First-principles data

Ni2CuGa [P-3m1, no. 164] / DFT-r2SCAN (remark: the magnetic order is undecided) / magnetic moment per formula unit 0.35 μB
TiNiCu [I4mm, no. 107] / DFT-r2SCAN / magnetic moment per formula unit 0.00 μB
TiVS4 [P-3m1, no. 164] / LDA (VWN) / magnetic moment 0.25 μB/formula unit
MnIrPt6 [I4/mmm, no. 139] / v2-sregTM / net moment 0.00 μB/formula unit
LiPt2O3(OH)3 [Cm, no. 8] / r2SCAN+D4 / net magnetic moment 0.00 μB per formula unit
HfSnS3 [Pnma, no. 62] / HSE06+D3 / magnetic moment 0.00 μB per formula unit
ZnFeP2O7 [P1, no. 1] / PBEsol+SOC (remark: another spin order may be lower) / total spin moment 4.00 μB per formula unit
VPt2S6 [P-3m1, no. 164] / DFT (LDA) (remark: another spin order may be lower) / magnetic moment 1.12 μB/formula unit
CuNi2PtO5 [P21/m, no. 11] / r2SCAN+U (remark: the magnetic order is undecided) / total spin moment 1.00 μB/formula unit
HoBi2O4I [P4/mmm] / DD-PBE0 (remark: other calculations of this phase find no net moment) / net moment per formula unit 4.0 μB
Fe3Li [Pm-3m, no. 221] / DFT (LDA) (remark: another spin order may be lower) / net moment per formula unit 5.22 μB
CoZr4(AsO4)6 [R-3, no. 148] / r2SCAN+U (remark: the magnetic order is undecided) / magnetic moment 3.00 μB/formula unit
Fe3PdB2 [Fmm2, no. 42] / HISS / net magnetic moment per formula unit 8.4 μB
BaSr3CaPt5 [Cmcm, no. 63] / r2SCAN+rVV10 / magnetic moment 0.00 μB per formula unit
Li15Ge4 [I-43d] / DFT-r2SCAN / magnetic moment 0.00 μB per formula unit
CsMgI3 [P63/mmc, no. 194] / r2SCAN+rVV10 / net moment 0.00 μB/formula unit